First-principles data

SrAgO2 in P4/mmm
functional: optPBE-vdW
formation enthalpy: -1.7 eV atom⁻¹